Within GGA-PBEsol, Pt in P63/mmc is found to have a unit cell volume of 60.30 Å³, a number of atoms in the cell of 4 and a volume per atom of 15.07 Å³.